Simulation summary

1. HfNi5 (space group #216): DFT (r2SCAN) formation energy -0.32 eV atom⁻¹
2. Cl2Cu3Se (space group #9): DFT (r2SCAN) formation energy -0.43 eV atom⁻¹